DFT results

| crystal | symmetry | theory | result |
|---|---|---|---|
| hexagonal Na3Sb | P63/mmc | r2SCAN | unit cell volume 233.1 Å³; number of atoms in the cell 8 |
| tetragonal MgCdGe$_2$As$_4$ | I-4 | PET-OMat-S (machine-learned potential) | unit cell volume 415.2 Å³; number of atoms in the cell 16; volume per atom 25.95 Å³ |
| zinc-blende ZnS | - | TPSS | unit cell volume (Z = 4) 159.5 Å³ |
| trigonal calcium nitride (Ca$_3$N$_2$) | P-3m1 | r2SCAN | unit cell volume 85.63 Å³; number of atoms in the cell 5 |